Lu15CuTi7WO40 (space group P1); r²SCANh; unit cell volume: 892.8 Å³; number of formula units Z: 1; volume per atom: 13.95 Å³
rhombohedral CdB2ZrO6 (space group R-3); MACE-MPA-0 (machine-learned potential); cell volume (hexagonal axes): 343.1 Å³; number of formula units Z: 3
tetragonal CsO4Br (space group I4_1/amd); r²SCAN+D3(BJ); cell volume V: 474.3 Å³; number of formula units Z: 4
monoclinic RuIrCu3Al5 (space group Cm); r2SCAN meta-GGA; unit-cell volume: 282.1 Å³; number of formula units Z: 2; volume per atom: 14.10 Å³
rhombohedral MnAl2B6 (space group R-3m); MACE-MPA-0 (machine-learned potential); conventional cell volume (hexagonal axes): 219.5 Å³; number of formula units Z: 3
PtPd3Ge2Si2 (space group Pm); PET-MAD-S 1.6 (machine-learned potential); unit cell volume: 124.5 Å³; number of atoms in the cell: 8
orthorhombic Mn2FeNi (space group Pmm2); DFT (PBEsol); volume of the unit cell (Z = 1): 40.59 Å³
tetragonal BaCa3Mg4Bi8 (space group I4mm); DFT (PBEsol); unit cell volume (32 atoms): 960.3 Å³
hexagonal Al3BC3 (space group P6_3/mmc); r2SCAN meta-GGA; unit cell volume: 159.0 Å³; number of atoms in the cell: 14
La5Ni2Sn4 (space group Pbam); DFT (PBE); volume of the conventional unit cell: 589.8 Å³; number of atoms in the cell: 22
monoclinic MoAu (space group P2_1/m); BEEF-vdW; unit cell volume: 70.33 Å³; number of atoms in the cell: 4; volume per atom: 17.58 Å³
monoclinic BiSb5Te9 (space group Cm); PET-MAD-S 1.6+D3(BJ) (machine-learned potential); unit cell volume: 997.6 Å³; number of formula units Z: 2